DFT results

Tl16Hg7TcTe16 (space group P1) by r2SCAN → cell volume (Z = 1) 1413 Å³
CdZn2O3 (space group I4/mmm) by SevenNet-l3i5 (machine-learned potential) → cell volume 138.4 Å³, number of formula units Z 2, volume per atom 11.53 Å³
Rb2CuAuF8 (space group Immm) by r2SCAN → cell volume (24 atoms) 394.1 Å³, volume per atom 16.42 Å³
Y8Sc18GaN27 (space group P3m1) by HSE06 → cell volume 659.9 Å³, number of atoms in the cell 54
Li3Cu (space group Pmm2) by PBEsol (remark: doubtful: two programs disagree under PBEsol) → cell volume (4 atoms) 58.30 Å³, volume per atom 14.58 Å³
AuScTe2 (space group Amm2) by r2SCAN+rVV10 → cell volume 200.4 Å³, number of formula units Z 2
NaBiRu2O6 (space group Cmm2) by PBE → cell volume 249.5 Å³, number of atoms in the cell 20
ScGaO3 (space group C2/m) by HSE06 → cell volume (20 atoms) 235.8 Å³, volume per atom 11.79 Å³